First-principles data

| crystal | symmetry | functional | result |
|---|---|---|---|
| Ca2IrO4 | No. 189 | r²SCAN | unit cell volume 252.0 Å³; number of atoms in the cell 21 |
| TaSi4C5 | No. 8 | MACE-MPA-0 (machine-learned potential) | unit cell volume (20 atoms) 226.6 Å³ |
| Mg2ScCr3S8 | No. 166 | r²SCAN | unit cell volume (hexagonal axes, 42 atoms) 819.8 Å³; volume per atom 19.52 Å³ |
| MgGeO2 | No. 99 | vdW-DF-cx | unit cell volume 59.95 Å³; number of formula units Z 1 |
| ErFeO3 orthoferrite | - | r²SCAN+D3 | unit cell volume (Z = 4) 217.8 Å³ |
| Li5PO5 | C2/m | MACE-MPA-0 (machine-learned potential) | unit cell volume (22 atoms) 186.4 Å³; volume per atom 8.474 Å³ |
| Sn3Se4 | No. 166 | r²SCAN+rVV10 | unit cell volume (hexagonal axes, 21 atoms) 555.4 Å³; volume per atom 26.45 Å³ |
| MgNbRhZn | No. 216 | r²SCAN | unit cell volume (Z = 4) 244.2 Å³; volume per atom 15.26 Å³ |
| RbNa2BN2 | No. 139 | MS1 | unit cell volume 191.5 Å³; number of formula units Z 2 |
| Co2SiO4 | No. 62 | rev-vdW-DF2 | unit cell volume (28 atoms) 287.8 Å³ |
| zinc-blende InAs | F-43m | PBE+D3(BJ) | unit cell volume 230.4 Å³; number of formula units Z 4; volume per atom 28.80 Å³ |
| tetragonal CsAuBr3 perovskite | No. 139 | PBEsol | unit cell volume 658.1 Å³; number of formula units Z 4; volume per atom 32.90 Å³ |
| BaMg3Cd8Te12 | No. 1 | HSEsol | unit cell volume 829.9 Å³; number of atoms in the cell 24 |
| SrAl2TiO6 | No. 155 | SevenNet-l3i5 (machine-learned potential) | unit cell volume (hexagonal axes, 30 atoms) 308.8 Å³; volume per atom 10.29 Å³ |
| Li8VO6 | No. 148 | PET-OMat-S (machine-learned potential) | unit cell volume (hexagonal axes, 45 atoms) 377.6 Å³ |
| NpTa3B4O16 | No. 21 | r²SCAN | unit cell volume 443.5 Å³; number of formula units Z 2 |
| ZrGa2 | No. 74 | PBEsol | unit cell volume 204.7 Å³; number of atoms in the cell 12 |
| Ta3CoN | No. 2 | r²SCAN | unit cell volume (Z = 4) 272.0 Å³; volume per atom 13.60 Å³ |
| YCoFeO4 | No. 2 | PBE+U | unit cell volume (Z = 2) 179.1 Å³; volume per atom 12.79 Å³ |
| Sn2GePb | P3m1 | PBEsol | unit cell volume 131.8 Å³; number of atoms in the cell 4 |
| SrSn3Se4 | No. 166 | r²SCAN+rVV10 | unit cell volume (hexagonal axes, Z = 3) 672.2 Å³ |
| BaCN2 | No. 166 | HSE06 | unit cell volume (hexagonal axes) 245.0 Å³; number of formula units Z 3 |
| In3AuSb4 | No. 121 | MACE-MPA-0 (machine-learned potential) | unit cell volume 552.3 Å³; number of formula units Z 2 |
| Al3GaSe8 | P1 | r²SCAN+D3(BJ) | unit cell volume 310.5 Å³; number of formula units Z 1; volume per atom 25.88 Å³ |